{"formula": "AlAsGa₃P₂Sb", "sg": "P1, triclinic", "xc": "DFT-r2SCAN", "conventional cell volume [Å³]": 366.1, "number of formula units Z": 2}
{"formula": "AlGaNSb", "sg": "Pmm2, orthorhombic", "xc": "DFT-PBEsol", "conventional cell volume (Z = 1) [Å³]": 73.56}
{"formula": "MoNbTaW", "sg": "P4mm, tetragonal", "xc": "DFT-r2SCAN", "conventional cell volume [Å³]": 66.82, "number of formula units Z": 1}
{"formula": "BeHgSe₄Zn₂", "sg": "R3m, rhombohedral", "xc": "DFT-PBEsol", "conventional cell volume (hexagonal axes, Z = 3) [Å³]": 539.8}
{"formula": "ordered Hf₀.₅Ti₀.₅MoO₄", "sg": "P2/m, monoclinic", "xc": "SevenNet-l3i5 (machine-learned potential)", "conventional cell volume [Å³]": 142.8, "number of atoms in the cell": 12}
{"formula": "C₆H₇O₂N₃", "sg": "P2₁2₁2₁, orthorhombic", "xc": "r2SCAN+D4", "conventional cell volume (72 atoms) [Å³]": 623.5, "volume per atom [Å³]": 8.660}
{"formula": "MnCo3Al2", "sg": "P-3m1", "xc": "DFT-PBEsol", "conventional cell volume (Z = 2) [Å³]": 134.1}
{"formula": "CaMoO₆SrZr", "sg": "Pmmm, orthorhombic", "xc": "CHGNet 0.3.0 (machine-learned potential)", "conventional cell volume (Z = 1) [Å³]": 140.0}